Y4PtPSe2 (P2/m); r2SCAN meta-GGA; first-neighbor distance r(Y–P) 2.81 angstrom; first-neighbor distance r(Y–Pt) 2.81 angstrom; first-neighbor distance r(Y–Se) 2.95 angstrom
Sr₆SbP₂Cl₃ (C2/m); r²SCAN+rVV10; first-neighbor distance r(Sr–P) 2.99 angstrom; first-neighbor distance r(Sr–Cl) 3.07 angstrom; first-neighbor distance r(Sr–Sb) 3.16 angstrom
AgCrSe2 (R-3m); r2SCAN meta-GGA; first-neighbor distance r(Ag–Se) 2.48 angstrom; first-neighbor distance r(Cr–Se) 2.53 angstrom
SrMn₃Al₉ (C2/m); r2SCAN meta-GGA; first-neighbor distance r(Mn–Al) 2.58 angstrom; first-neighbor distance r(Sr–Al) 3.19 angstrom
Nd₄Rh₄Ge₃ (C2/c); r2SCAN meta-GGA; first-neighbor distance r(Rh–Ge) 2.48 angstrom; first-neighbor distance r(Nd–Rh) 2.90 angstrom
Cs₃MgMn₂Cl₉ (R3m); r²SCAN+U+rVV10; first-neighbor distance r(Mg–Cl) 2.49 angstrom; first-neighbor distance r(Mn–Cl) 2.51 angstrom; first-neighbor distance r(Cs–Cl) 3.61 angstrom
Fr₂PaI₆ (Fm3̄m); r²SCAN+rVV10; first-neighbor distance r(Pa–I) 3.02 angstrom; first-neighbor distance r(Fr–I) 4.22 angstrom
V₂Pd₈Ag (C2/m); r2SCAN meta-GGA; first-neighbor distance r(V–Pd) 2.65 angstrom; first-neighbor distance r(Pd–Ag) 2.75 angstrom
La₂Ni₄P₃ (I4̄m2); r2SCAN meta-GGA; first-neighbor distance r(Ni–P) 2.23 angstrom; first-neighbor distance r(La–P) 2.99 angstrom
RbSmMgS₃ (P2₁/m); r²SCAN+rVV10; first-neighbor distance r(Mg–S) 2.38 angstrom; first-neighbor distance r(Sm–S) 2.73 angstrom; first-neighbor distance r(Rb–S) 3.35 angstrom
Y2Ni2Si2C (C2/m); r2SCAN meta-GGA; first-neighbor distance r(Ni–C) 1.81 angstrom; first-neighbor distance r(Ni–Si) 2.29 angstrom; first-neighbor distance r(Y–C) 2.55 angstrom
Tl₂TiGe₃O₉ (P6₃/m); r2SCAN meta-GGA; first-neighbor distance r(Ge–O) 1.73 angstrom; first-neighbor distance r(Ti–O) 1.96 angstrom; first-neighbor distance r(Tl–O) 2.83 angstrom
CaCuZn6 (P4/mmm); r2SCAN meta-GGA; minimum Zn–Zn interatomic distance 2.45 angstrom; first-neighbor distance r(Cu–Zn) 2.46 angstrom; first-neighbor distance r(Ca–Zn) 3.16 angstrom
Rb2WF6 (P-3m1); r²SCAN+U; first-neighbor distance r(W–F) 1.98 angstrom; first-neighbor distance r(Rb–F) 2.92 angstrom
La₂Ni₂Ga₃ (C2/m); r2SCAN meta-GGA; first-neighbor distance r(Ni–Ga) 2.44 angstrom; first-neighbor distance r(La–Ni) 2.99 angstrom
Ce2Os2Si2C (C2/m); r2SCAN meta-GGA; first-neighbor distance r(Os–C) 1.90 angstrom; first-neighbor distance r(Os–Si) 2.40 angstrom; first-neighbor distance r(Ce–C) 2.73 angstrom